Calculated properties

NbIrSi [Pnma] was studied in optB88-vdW, where its cell volume (Z = 4) equals 182.6 Å³ and its volume per atom equals 15.22 Å³.

InHgAsSe [Cm] was studied in HSE06, where its conventional cell volume (8 atoms) equals 231.2 Å³ and its volume per atom equals 28.90 Å³.

Y2Sb2Te3 [R-3m] was studied in rVV10, where its cell volume V (hexagonal axes, 21 atoms) equals 709.3 Å³.

Within r²SCAN, Ga2Pd8Te [C2/m] is found to have a volume of the conventional unit cell (Z = 2) of 347.6 Å³.

RhCsH4 [C2/c] was studied in r²SCAN, where its cell volume V (24 atoms) equals 403.0 Å³ and its volume per atom equals 16.79 Å³.

BiZnSrNa [F-43m] was studied in LDA, where its cell volume V equals 435.8 Å³ and its number of formula units Z equals 4.

Ni2AlP [P21/c] was studied in MACE-MPA-0 (machine-learned potential), where its unit cell volume equals 200.4 Å³, its number of formula units Z equals 4 and its volume per atom equals 12.53 Å³.

Within r2SCAN+rVV10, VPt3 [P21/m] is found to have a cell volume (Z = 4) of 231.5 Å³ and a volume per atom of 14.47 Å³.

Hf5Fe4Ni [P4/mmm] was studied in r²SCAN, where its conventional cell volume (Z = 1) equals 155.7 Å³.

Within MACE-MPA-0 (machine-learned potential), BiAg6Sb [Pmm2] is found to have a cell volume V of 165.4 Å³ and a number of atoms in the cell of 8.

Within r²SCAN, Re4Zn3O17 [P-3m1] is found to have a volume of the conventional unit cell of 456.0 Å³, a number of formula units Z of 1 and a volume per atom of 19.00 Å³.

ordered Al0.25Ga0.75P0.75As0.25 [Cm] was studied in MACE-MPA-0 (machine-learned potential), where its unit cell volume equals 343.7 Å³ and its number of atoms in the cell equals 16.

Mn2VSi [Fm-3m] was studied in MACE-MPA-0 (machine-learned potential), where its unit-cell volume (Z = 4) equals 183.6 Å³.

Within HSE06, Rb2PdBr4Cl2 [I4/mmm] is found to have a unit cell volume of 574.7 Å³ and a number of atoms in the cell of 18.

Within PET-OMat-S (machine-learned potential), CsGeBrCl2 [P4/mmm] is found to have a unit cell volume (Z = 1) of 161.1 Å³.

AgAuSe [C2/m] was studied in r²SCAN, where its volume of the conventional unit cell equals 276.5 Å³, its number of formula units Z equals 4 and its volume per atom equals 23.04 Å³.